DFT results

r²SCAN gives Mg4ZnO5 in C2/m (remark: without LO-TO splitting) a highest zone-center phonon frequency of 598 cm⁻¹. r²SCAN gives Ir5Nb4Mg in P4/mmm a plasma frequency of 6.40 eV, a rms Fermi velocity of 5.74 ×10⁵ m/s, a resistivity times mean free path of 7.49 ×10⁻¹⁶ Ω m², a lowest plasma frequency of 5.20 eV, a highest plasma frequency of 6.92 eV and a resistivity times mean free path along best axis of 6.26 ×10⁻¹⁶ Ω m².